Calculated properties

compound & symmetry & theory & result \\
\hline
Nb-Co-In compound NbCo3In2 & P4/mmm, no. 123 & r2SCAN & maximum spin moment within an atomic sphere 1.50 μB \\
ZrZnSb2 (zirconium zinc antimonide) & Amm2, no. 38 & PET-OMat-S (machine-learned potential) & min. optical phonon freq. at Γ (imag. as negative) 64.31 cm-1 \\
Sr3Al2SnO9 (strontium aluminum tin oxide) & P-3m1, no. 164 & r2SCAN & phonon free energy F_ph(50 K) 58 meV atom⁻¹; phonon free energy F_ph(100 K) 57 meV atom⁻¹; phonon free energy F_ph(200 K) 47 meV atom⁻¹; phonon free energy F_ph(298 K) 28 meV atom⁻¹; phonon free energy F_ph(600 K) -66 meV atom⁻¹; phonon free energy F_ph(1000 K) -247 meV atom⁻¹ \\
Ru-Rh-Ni-Al compound Ru3RhNiAl5 & P4mm, no. 99 & r2SCAN & Hill-averaged shear modulus G_H 115.4 GPa; modulus of elasticity (Hill average) 292.1 GPa; second-order elastic constant C11 335.4 GPa; second-order elastic constant C12 146.2 GPa; second-order elastic constant C13 137.5 GPa; second-order elastic constant C33 359.8 GPa \\